Calculated properties

We ran r²SCAN + SOC on conduction-band electrons in trigonal MgCu2S2 in No. 164 and found that its Seebeck coefficient (1e+18 cm⁻³ doping, 300 K) is -286 μV/K, its Seebeck coefficient (1e+19 cm⁻³ doping, 300 K) is -116 μV/K and its Seebeck coefficient (1e+20 cm⁻³ doping, 300 K) is -31 μV/K. When monoclinic Sn4AuSe2S in No. 10 is calculated with r²SCAN+rVV10, the Bader partial charge averaged over Au sites is -0.90 e, the Bader partial charge averaged over Sn sites is 0.91 e, the Bader partial charge averaged over Se sites is -0.84 e and the Bader partial charge averaged over S sites is -1.04 e. We ran hybrid DFT (HSE06) on monoclinic Sc2YN3 (1 0 0) in No. 11 (5.6-Å-thick slab) and found that its surface energy γ is 2.97 J/m2. When cubic Mn2CrTi in No. 225 is calculated with DFT (r2SCAN), the bare Drude plasma energy is 5.19 eV, the lowest plasmon frequency is 8.83 eV, the plasmonic quality factor −ε_1/ε_2 at 633 nm is 0.34, the solar absorptance α_s (opaque) is 41 %, the visible transmittance T_vis at a film thickness of 10 nm is 28 % and the interband ε_2 averaged over 800–2500 nm is 28. We ran DFT (r2SCAN) on monoclinic In5TlS8 in No. 8 and found that its electron effective mass along [010] is 0.37 m_e, its electron effective mass in a direction tilted 2 degrees from the c axis is 0.59 m_e and its electron effective mass at 2° from the normal to the bc plane is 1.5 m_e. When FePd6Pt in P4/mmm is calculated with DFT (r2SCAN), the magnetic moment is 0.71 μ_B/atom. We ran DFT (r2SCAN) on monoclinic Sn5PbSe6 in No. 12 and found that its unit cell dimension a is 7.401 Å, its lattice constant b is 12.81 Å and its cell length c is 7.402 Å. When substitutional Au on the Cu site in hexagonal Cu3Co2Ti3 in No. 189 (substituted fraction x = 1/9) is calculated with DFT (LDA) (remark: doubtful: it includes the strain energy of another functional's geometry), the substitution energy E_sub is -0.76 eV. When hole transport in tetragonal Sr3SiO5 in No. 130 is calculated with HSE06 + SOC, the maximum PF/τ at room temperature is 46 ×10¹⁰ W/(m K² s), the maximum PF/τ at 600 K is 67 ×10¹⁰ W/(m K² s) and the maximum PF/τ at 900 K is 74 ×10¹⁰ W/(m K² s). When SiP2Se6 in R3 is calculated with r²SCAN+rVV10 and r²SCAN, the single-crystal elastic constant C15 is 1.9 GPa. When triclinic ZnCoPO5H in No. 2 is calculated with r²SCAN+U, the isochoric specific heat capacity (298 K) is 0.614 J/g·K. When orthorhombic Au2RhNb2 (1 1 0) in No. 71 (9.3-Å-thick slab) is calculated with hybrid DFT (HSE06), the work function Φ is 4.82 eV. When RhCu2Zn4 in I4/mmm is calculated with PBEsol+DMFT, the largest long-lived d-shell local moment in the paramagnetic state is 0.041 μB, the maximum instantaneous local moment of a d shell is 1.031 μB and the mass enhancement factor is 1.030. We ran r²SCAN + SOC on C10H12I2N2 in P-1 and found that its VB spin splitting is 0.00 meV, its α (VB spin splitting) is 0.00 eV Å, its conduction band spin-splitting energy is 0.00 meV and its conduction-band spin-splitting coefficient α is 0.00 eV Å. We ran B3LYP on Ruddlesden-Popper ZrBa2O4 and found that its theoretical energy band gap is 4.99 eV. We ran hybrid DFT (HSE06) on monoclinic NiAg2Na2Cl6 in No. 12 and found that its theoretical energy band gap is 3.58 eV. When triclinic SnHfLi4Na4O8 in No. 2 is calculated with vdW-DF-C09, the average electron effective mass is 0.44 m_e. We ran DFT (r2SCAN) on tetragonal CuNaO in No. 139 (evaluated at temperature T = 300 K) and found that its cubic force at classical thermal amplitudes (% of harmonic) is 23, its % of heat-carrying phonon scattering from 4ph processes is 9 and its off-diagonal contribution to lattice thermal conductivity in percent is 5. When tetragonal AlB4N5 in No. 119 (P = 2.5 GPa) is calculated with DFT-PBEsol, the lowest zone-center optical phonon frequency (negative if imaginary) is 243.1 cm⁻¹, the isotropic average of the lattice thermal conductivity tensor at room temperature is 253.6 W m⁻¹ K⁻¹, the lattice thermal conductivity perpendicular to the c axis at room temperature is 311.4 W m⁻¹ K⁻¹ and the isotopically pure lattice thermal conductivity κ_pure at room temperature, averaged over x, y and z is 294.2 W m⁻¹ K⁻¹. When trigonal MnScCsCl6 in No. 149 is calculated with DFT-PBEsol, the lowest zone-center optical phonon frequency (negative if imaginary) is 46.02 cm⁻¹. We ran DFT (r2SCAN) on tetragonal Zn2Cu5Si in No. 139 and found that its K_0 is 147 GPa. We ran DFT (r2SCAN) on tetragonal Mo2N (1 0 5) and found that its work function Φ is 3.83 eV. In experiments on Mo2N (phase not stated), the work function is 5.33 eV. When monoclinic Al2Ca3P4 (0 0 1) in No. 15 (outermost layer a half layer of Ca, subsurface Al, from the bulk band edges) is calculated with hybrid DFT (HSE06), the E_vac − E_CBM is 2.15 eV. We ran r²SCAN+rVV10 on monoclinic C5H9Cl2O3V in No. 15 and found that its energy above the convex hull is 169 meV atom⁻¹, its energy of cohesion is 4.44 eV per atom and its crystal density is 1.93 g cm⁻³. When O on As's site in Mg3As2 in Ia-3 (site 24d at 0.27 0 0.25) is calculated with r²SCAN with HSE06 band edges, the zero-phonon line for hole capture in charge state 0 is 1.59 eV, the structural relaxation energy after a defect of charge 0 captures a hole is 0.61 eV, the mean phonon energy ħω for hole capture at q = 0 is 31 meV, the HR factor S, lower limit (h⁺ capture, charge state 0) is 19.6, the classical barrier height E_b for nonradiative h⁺ capture at q = 0 is 0.38 eV and the PL peak position for radiative hole capture by the 0 charge state is 0.97 eV. We ran r²SCAN+U+rVV10 on monoclinic ThFeCl6 in No. 15 and found that its principal EFG component V_zz at the Fe site is 20.0 ×10²¹ V/m², its EFG asymmetry parameter η at the Fe site is 0.12, its principal EFG component V_zz at the Th site is 15.2 ×10²¹ V/m², its EFG asymmetry parameter η at the Th site is 0.11, its magnitude of C_Q(Th) is 1146 MHz and its highest ν_NQR(Th) is 343 MHz. We ran DFT (r2SCAN) on tetragonal SnCa4P (1 0 1) in No. 123 (12.3-Å-thick slab) and found that its DOS within ~0.2 eV of E_F is 0.485 states/eV per atom. When SrLaAuSi3 in Fmmm is calculated with DFT (r2SCAN), the principal EFG component V_zz at the Sr site is -1.71 ×10²¹ V/m², the EFG asymmetry parameter η at the Sr site is 0.89, the magnitude of C_Q(Sr) is 12.6 MHz, the highest ν_NQR(Sr) is 1.96 MHz, the principal EFG component V_zz at the La site is 3.00 ×10²¹ V/m² and the EFG asymmetry parameter η at the La site is 0.56. When monoclinic ZnGe3Nb2O9 in No. 8 is calculated with DFT (r2SCAN), the enthalpy of formation is -1.99 eV per atom. When tetragonal K4OBr2 in No. 139 is calculated with r²SCAN+rVV10, the average vibrational frequency of the potassium atoms is 110 cm⁻¹, the average vibrational frequency of the oxygen atoms is 291 cm⁻¹ and the average vibrational frequency of the bromine atoms is 65 cm⁻¹. When monoclinic UIn2Br4F2 in No. 12 is calculated with hybrid DFT (HSE06), the theoretical energy band gap is 3.25 eV. We ran hybrid DFT (HSE06) on monoclinic In3LaS6 in No. 11 and found that its theoretical smallest direct gap is 2.02 eV, its theoretical SOC-corrected band gap is 1.97 eV, its crystal density is 4.99 g cm⁻³ and its energy relative to the most stable decomposition products is 44 meV atom⁻¹. In experiments on In3LaS6 (orthorhombic, Pbam), the density is 4.1 g/cm³ (directly measured density).